DFT results

Calculations on C$_{28}$H$_{46}$Mn (P$\bar{1}$) with r²SCAN+rVV10 yield a ΔE$_{hull}$ of 77 meV per atom, an energy of cohesion of 4.48 eV/atom and a crystallographic density D$_{x}$ of 1.23 g/cm^3. With GGA-PBEsol, we obtain for InAgCu$_{7}$ (Imm2) an E$_{form}$ of 0.0 eV/atom. With r²SCAN, we obtain for HfAgBaNaSe$_{4}$ (I$\bar{4}$) a lowest zone-center optical phonon frequency (negative if imaginary) of 28.05 cm⁻¹. Calculations on the RbLuSe$_{2}$(10$\bar{1}$1)/ScAlN$_{2}$(010) [wurtzite (10-10)] interface with r²SCAN+rVV10 yield an interfacial work of separation of 0.67 J/m², a shortest film–substrate distance of 2.83 angstrom and an interfacial dipole energy of -1.33 eV. With r²SCAN shifted to the HSE06 gap+SOC, we obtain for PbCdC$_{2}$O$_{6}$ (R$\bar{3}$) a direct-transition absorption onset at α = 1 × 10⁴ cm⁻¹ of 5.16 eV, a calculated absorption onset energy minus bandgap of 0.36 eV, a direct-transition absorption onset at α = 10 × 10⁴ cm⁻¹ of 5.16 eV, a direct optical absorption coefficient α at λ = 589 nm of 0.00 per μm and an ideal solar cell efficiency for a 0.5 μm thick absorber with direct absorption only of 0.0 %. Calculations on PuYRb$_{2}$O$_{4}$ (P2/m) with r²SCAN yield a magnetic moment of 0.0 μ_B/atom. With r²SCAN, we obtain for LaNi6Si4 (P-6m2) a V$_{zz}$(La) of -4.24 ×10²¹ V/m², a La quadrupolar asymmetry parameter η$_{Q}$ of 0.00, a La NQCC (absolute value) of 21.1 MHz and a max. NQR freq. (La) of 4.53 MHz. With HSE, we obtain for Al$_{2}$Ba$_{3}$P$_{4}$ (Pnma) an ε$_{∞}$ of 7.53, a real part of the refractive index of 2.74, a linear birefringence of 0.087, a R (below E$_{g}$) of 0.217 and an electronic polarisability of 39.7 Å³ per formula unit. Calculations on GaZn$_{2}$LiS$_{4}$ (I$\bar{4}$2m) with B3LYP yield a calculated direct gap E$_{g}$,dir of 4.030 eV. With r²SCAN+rVV10, we obtain for CdNa$_{3}$Cs$_{3}$Br$_{8}$ (R$\bar{3}$m) a n(Cs 5p) per atom summed over filled states of 6.0, a barycentre of the filled part of the Cs 5p band referenced to the valence band edge E$_{v}$ of -6.74 eV, a n(Cd 4d) per atom summed over filled states of 10, a barycentre of the filled part of the Cd 4d band referenced to the valence band edge E$_{v}$ of -6.63 eV, a n(Br 4p) per atom summed over filled states of 5.7 and a barycentre of the filled part of the Br 4p band referenced to the valence band edge E$_{v}$ of -0.75 eV. With r²SCAN, we obtain for InNi$_{3}$Sc$_{3}$ (Cmcm) a volume-normalized absorption cross section of a small nanosphere in water (400–700 nm) of 17 μm²/μm³ and a volume-normalized absorption cross section of a small nanosphere in water (700–1350 nm) of 6.1 μm²/μm³. Calculations on Al$_{4}$InAsSb$_{4}$ (R3m) with GGA-PBEsol yield a volume per atom of 29 Å³ per atom. Calculations on ZnBe$_{2}$MgS$_{4}$ (P$\bar{4}$2m) (+2% biaxial strain in the (001) plane, other dimensions held) with SOGGA yield a lowest zone-center optical phonon frequency (negative if imaginary) of 110.8 cm⁻¹. Calculations on LiThNSe (R-3m) with PBEsol+SOC yield a calculated E$_{g}$ of 1.6 eV. Calculations on K$_{3}$RbSeSO$_{6}$ (P3m1) with r²SCAN+D3(BJ) yield a direction-averaged optical dielectric constant of 2.494, an orientationally averaged refractive index in the long-wavelength limit of 1.579 and a Δn (n$_{e}$ − n$_{o}$) of -0.045. With r²SCAN+rVV10 shifted to the HSE06 gap, we obtain for C36H12F4N4 (P-1) a RI at 589 nm (19° from the c axis) of 0.02, a refractive index at 589 nm for light polarized at 15° to a of 1.42 and a 589 nm refractive index along an indicatrix axis inclined at 19° to b of 2.58.